## Cu-Al compound CuAl3 (No. 123)
PBE results
volume: 15.1 Å³ per atom

## Sc-Ir compound ScIr3 (No. 123)
r2SCAN results
formation energy: -0.62 eV per atom

## Li-Ba-Bi compound LiBaBi (No. 62)
HSE06+D3 results
net magnetic moment: 0.00 μB per atom

## Sr2CaC3S (No. 4)
BEEF-vdW results
volume: 20.2 Å³ per atom